| Formula | Symmetry | Case | Functional | Lattice thermal conductivity (a) [W/(m K)] | Lattice thermal conductivity (b) [W/(m K)] | Lattice thermal conductivity (c) [W/(m K)] |
|---|---|---|---|---|---|---|
| Ba2Ag2ThSe5 | C2/m | at 300 K | r²SCAN+rVV10 | 0.88 | 1.5 | 0.65 |